Simulation summary

Q: What does HSE06 give for Hf₂Si₃C₅ (I4̄m2, #119) (remark: doubtful)?
A: The calculated minimum vertical band gap is 0.542 eV.